crystal; symmetry; functional; real part of the dielectric function at 633 nm; imaginary relative permittivity (2nk) at 633 nm
CaCu2Al10; Fmmm; r²SCAN; -25; 29
Ca2Pt3Al4Ge; P-4m2; r²SCAN; -11; 21